DFT results

Calculations on interstitial Be in BeO (P42/mnm) with r2SCAN with HSE06 band edges (remark: further charges may be stable) yield a (-2/-3) thermodynamic transition level above the valence band edge of 8.12 eV, a (-2/-3) thermodynamic transition level below the conduction band edge of 1.02 eV, a (-3/-4) thermodynamic transition level above the valence band edge of 8.33 eV and a (-3/-4) thermodynamic transition level below the conduction band edge of 0.81 eV.
With DFT-HSE06, we obtain for a Cu_i center in antimonous sulfate (P21/c) a (+2/+1) thermodynamic transition level above the valence band edge of 1.87 eV, a (+2/+1) thermodynamic transition level below the conduction band edge of 3.71 eV, a (+1/-1) thermodynamic transition level above the valence band edge of 4.05 eV and a (+1/-1) thermodynamic transition level below the conduction band edge of 1.53 eV.
With r2SCAN+rVV10 with HSE06 band edges, we obtain for a V_S center in InSbS (C2/m) a (0/-1) thermodynamic transition level above the valence band edge of 1.13 eV, a (0/-1) thermodynamic transition level below the conduction band edge of 0.28 eV, a (-1/-2) thermodynamic transition level above the valence band edge of 1.15 eV and a (-1/-2) thermodynamic transition level below the conduction band edge of 0.26 eV.
Calculations on B_Mg–Ti_Mg in rock salt magnesium monoxide with DFT-HSE06 (remark: B_Mg–Ti_Mg(-2) has rearranged away from the named sites; the host may rearrange around B_Mg–Ti_Mg(-2); some electrons of B_Mg–Ti_Mg(-2) may be the host's own; B_Mg–Ti_Mg can rearrange into a lower defect) yield a (-1/-2) thermodynamic transition level above the valence band edge of 5.84 eV and a (-1/-2) thermodynamic transition level below the conduction band edge of 0.70 eV.
Calculations on a Hf_Te center in O66.67Te33.33 glass (mean across sites) with DFT-HSE06 (remark: this method failed its lab check; a learned potential made the glass; the carrier often lies away from the defect) yield a (+1/0) thermodynamic transition level above the valence band edge of 0.69 eV, a (+1/0) thermodynamic transition level below the conduction band edge of 3.24 eV, a (0/-1) thermodynamic transition level above the valence band edge of 2.77 eV and a (0/-1) thermodynamic transition level below the conduction band edge of 1.15 eV.
Calculations on a Sr_i center in SrSiN2 (P21/c) with DFT-HSE06 (remark: further charges may be stable) yield a (+2/+1) thermodynamic transition level above the valence band edge of 3.10 eV, a (+2/+1) thermodynamic transition level below the conduction band edge of 0.97 eV, a (+1/0) thermodynamic transition level above the valence band edge of 3.63 eV and a (+1/0) thermodynamic transition level below the conduction band edge of 0.45 eV.
With r2SCAN with HSE06 band edges, we obtain for a V_O center in Lu4Hf3O12 (P-1) (crystallographic site 2i, (x, y, z) = (0.17, 0.43, 0.57)) (remark: further charges may be stable) a (+2/+1) thermodynamic transition level above the valence band edge of 3.80 eV, a (+2/+1) thermodynamic transition level below the conduction band edge of 2.40 eV, a (+1/0) thermodynamic transition level above the valence band edge of 4.14 eV and a (+1/0) thermodynamic transition level below the conduction band edge of 2.06 eV.
With r2SCAN with HSE06 band edges, we obtain for an In_Cd center in Cd4OS3 (Pmn21) (Wyckoff position 2a (0, 0.82, 0.45)) a (+1/0) thermodynamic transition level above the valence band edge of 1.75 eV and a (+1/0) thermodynamic transition level below the conduction band edge of 0.02 eV.
Calculations on a S_Se center in AlSiSe3 (P-31m) with r2SCAN+rVV10 with HSE06 band edges yield a (0/-2) thermodynamic transition level above the valence band edge of 2.21 eV and a (0/-2) thermodynamic transition level below the conduction band edge of 0.30 eV.
Calculations on an O_i center in O66.67Zr16.67Si16.67 glass (mean across sites) with DFT-HSE06 (remark: this method failed its lab check; a learned potential made the glass) yield a (+1/0) thermodynamic transition level above the valence band edge of 1.30 eV, a (+1/0) thermodynamic transition level below the conduction band edge of 4.26 eV, a (0/-1) thermodynamic transition level above the valence band edge of 2.75 eV, a (0/-1) thermodynamic transition level below the conduction band edge of 2.82 eV, a (-1/-2) thermodynamic transition level above the valence band edge of 1.55 eV and a (-1/-2) thermodynamic transition level below the conduction band edge of 4.01 eV.
Calculations on a C_Sn center in Ba2Sn (Pnma) with DD-RSH-CAM (remark: further charges may be stable) yield a (+2/0) thermodynamic transition level above the valence band edge of 0.03 eV and a (+2/0) thermodynamic transition level below the conduction band edge of 0.21 eV.
With DFT-r2SCAN, we obtain for Si on Hf's site in HfZrO4 (Pc) (an ordered alloy) (remark: some electrons of Si_Hf(-2) may be the host's own) a (-1/-2) thermodynamic transition level above the valence band edge of 4.28 eV.
With r2SCAN+rVV10 with HSE06 band edges, we obtain for a V_As center in HgIn4As4Se (R3m) (Wyckoff position 3a (0, 0, 0.05)) (remark: further charges may be stable) a (+1/0) thermodynamic transition level above the valence band edge of 0.30 eV and a (+1/0) thermodynamic transition level below the conduction band edge of 0.00 eV.
With r2SCAN with HSE06 band edges, we obtain for a S_i center in magnesium thioaluminate (Pnma) a (+2/+1) thermodynamic transition level above the valence band edge of 0.98 eV, a (+2/+1) thermodynamic transition level below the conduction band edge of 3.08 eV, a (+1/0) thermodynamic transition level above the valence band edge of 1.27 eV, a (+1/0) thermodynamic transition level below the conduction band edge of 2.79 eV, a (0/-2) thermodynamic transition level above the valence band edge of 3.06 eV and a (0/-2) thermodynamic transition level below the conduction band edge of 1.00 eV.
With r2SCAN with HSE06 band edges, we obtain for Mn on Zr's site in Pb3ZrTi2O9 (Pmm2) (remark: further charges may be stable) a (+1/0) thermodynamic transition level above the valence band edge of 0.26 eV, a (+1/0) thermodynamic transition level below the conduction band edge of 3.13 eV, a (0/-1) thermodynamic transition level above the valence band edge of 1.68 eV, a (0/-1) thermodynamic transition level below the conduction band edge of 1.71 eV, a (-1/-2) thermodynamic transition level above the valence band edge of 2.27 eV and a (-1/-2) thermodynamic transition level below the conduction band edge of 1.12 eV.
With r2SCAN with HSE06 band edges, we obtain for a Si_Be center in Be2GeSiP4 (I-4) (Wyckoff position 2a (0, 0, 0)) (remark: further charges may be stable) a (+2/+1) thermodynamic transition level above the valence band edge of 1.40 eV, a (+2/+1) thermodynamic transition level below the conduction band edge of 0.18 eV, a (+1/0) thermodynamic transition level above the valence band edge of 1.53 eV and a (+1/0) thermodynamic transition level below the conduction band edge of 0.04 eV.
With DFT-HSE06, we obtain for a Ti_i center in Hf7TiO16 (P1) a (+4/+3) thermodynamic transition level above the valence band edge of 2.79 eV and a (+4/+3) thermodynamic transition level below the conduction band edge of 1.96 eV.
Calculations on an I_Te center in SrCa3Te4 (Cmmm) (crystallographic site 4i, (x, y, z) = (0, 0.25, 0)) with r2SCAN+rVV10 with HSE06 band edges yield a (+1/0) thermodynamic transition level above the valence band edge of 2.27 eV and a (+1/0) thermodynamic transition level below the conduction band edge of 0.04 eV.
With r2SCAN with HSE06 band edges, we obtain for a N_S center in chalcopyrite copper thiogallate (remark: further charges may be stable) a (0/-1) thermodynamic transition level above the valence band edge of 0.50 eV and a (0/-1) thermodynamic transition level below the conduction band edge of 1.65 eV.
Calculations on a H_i center in CuBSe2 (Pna21) with r2SCAN with HSE06 band edges yield a (+1/-1) thermodynamic transition level above the valence band edge of 0.46 eV and a (+1/-1) thermodynamic transition level below the conduction band edge of 2.14 eV.
With r2SCAN+rVV10 with HSE06 band edges, we obtain for a K_Ba center in BaCu2GeSe4 (P3121) a (0/-1) thermodynamic transition level above the valence band edge of 0.06 eV and a (0/-1) thermodynamic transition level below the conduction band edge of 1.61 eV.
With r2SCAN with HSE06 band edges, we obtain for Al on Ti's site in MgTi2O2(PO4)2 (P21/c) a (0/-1) thermodynamic transition level above the valence band edge of 1.87 eV and a (0/-1) thermodynamic transition level below the conduction band edge of 3.20 eV.
Calculations on a S_Cd center in cadmium monosulfide (P63mc) (Wyckoff position 2b at (1/3, 2/3, 0.25)) with DFT-HSE06 yield a (+2/+1) thermodynamic transition level above the valence band edge of 0.11 eV, a (+2/+1) thermodynamic transition level below the conduction band edge of 2.07 eV, a (+1/0) thermodynamic transition level above the valence band edge of 0.84 eV, a (+1/0) thermodynamic transition level below the conduction band edge of 1.34 eV, a (0/-1) thermodynamic transition level above the valence band edge of 1.82 eV and a (0/-1) thermodynamic transition level below the conduction band edge of 0.36 eV.
With DD-RSH-CAM, we obtain for a Li_Sr center in Sr2Bi2O2Se3 (C2/m) a (0/-1) thermodynamic transition level above the valence band edge of 0.00 eV and a (0/-1) thermodynamic transition level below the conduction band edge of 1.80 eV.
Calculations on a Cl_F center in α-potassium acid fluoride (I4/mcm) with DD-RSH-CAM yield a (+2/0) thermodynamic transition level above the valence band edge of 5.00 eV and a (+2/0) thermodynamic transition level below the conduction band edge of 9.03 eV.
Calculations on a F_S center in YMgInS4 (Imma) (crystallographic site 8i, (x, y, z) = (0.24, 0.25, 0.01)) with DFT-HSE06 yield a (+1/0) thermodynamic transition level above the valence band edge of 1.70 eV and a (+1/0) thermodynamic transition level below the conduction band edge of 0.02 eV.
Calculations on a F_O center in RbZn(HSeO3)2Cl (P2/c) (4g site at (0.03, 0.22, 0.93)) with r2SCAN with HSE06 band edges yield a (+1/0) thermodynamic transition level above the valence band edge of 2.56 eV, a (+1/0) thermodynamic transition level below the conduction band edge of 3.34 eV, a (0/-1) thermodynamic transition level above the valence band edge of 3.32 eV and a (0/-1) thermodynamic transition level below the conduction band edge of 2.59 eV.
Calculations on O vacancy in Ca2(C2O4)Cl2·2H2O (C2/m) (site 4h at 0 0.19 0.5) with r2SCAN with HSE06 band edges yield a (+2/0) thermodynamic transition level above the valence band edge of 1.40 eV and a (+2/0) thermodynamic transition level below the conduction band edge of 3.86 eV.
With PBE0, we obtain for Al_Si–N_O in hafnon (hafnium(IV) silicate) a (-1/-2) thermodynamic transition level above the valence band edge of 3.77 eV.
With r2SCAN with HSE06 band edges, we obtain for Zn on Si's site in α-quartz SiO2 (P3221) (remark: further charges may be stable) a (-1/-2) thermodynamic transition level above the valence band edge of 4.45 eV and a (-1/-2) thermodynamic transition level below the conduction band edge of 3.33 eV.
With DFT-HSE06, we obtain for a Ho_Zn center in Zn2Si2AsP3 (C2) (remark: 4f levels left out) a (+1/0) thermodynamic transition level above the valence band edge of 1.82 eV and a (+1/0) thermodynamic transition level below the conduction band edge of 0.08 eV.
Calculations on a Nb_Zr center in lanthanum zirconium oxide (C2/m) with DFT-HSE06 yield a (+1/0) thermodynamic transition level above the valence band edge of 4.49 eV, a (+1/0) thermodynamic transition level below the conduction band edge of 1.14 eV, a (0/-1) thermodynamic transition level above the valence band edge of 5.24 eV and a (0/-1) thermodynamic transition level below the conduction band edge of 0.40 eV.